{"compound": "BeS", "space_group": "R3m, rhombohedral", "method": "r²SCAN", "mean net atomic charge of Be from Bader analysis [e]": 1.67, "mean net atomic charge of S from Bader analysis [e]": -1.67}
{"compound": "tetragonal CsAuI3 perovskite", "space_group": "I4/mmm", "method": "r²SCAN+D4", "formation energy from the elements [eV per atom]": -0.82}
{"compound": "Pr2Co2Al", "space_group": "C2/c", "method": "r²SCAN", "mean Bader basin volume V_Bader of Pr [Å^3]": 21.9, "mean Bader basin volume V_Bader of Co [Å^3]": 20.6, "mean Bader basin volume V_Bader of Al [Å^3]": 18.4}
{"compound": "Ta4IrRhCo2", "space_group": "Amm2, orthorhombic", "method": "vdW-DF-cx", "electronic DOS in a window of about ±0.2 eV centered on the Fermi energy [states/eV per atom]": 0.933}
{"compound": "Ca3Pd6In2", "space_group": "Im-3m, cubic", "method": "r²SCAN", "density of states at the Fermi level [per eV per atom]": 0.35}
{"compound": "Ti3Co2Cu2Sb4", "space_group": "P-4m2, tetragonal", "system": "temperature: 300, bands: hse06, carriers: electrons, doping: 19", "method": "strained cells' levels (r²SCAN, without spin-orbit coupling)", "deformation potential Ξ of the conduction band [eV]": 0.5}
{"compound": "Ca3AgSi3", "space_group": "C2/m", "method": "r²SCAN", "bulk elastic modulus [GPa]": 58}
{"compound": "SrAgRhF6", "space_group": "P312, trigonal", "method": "r²SCAN", "m*h,∥c [m_0]": 14}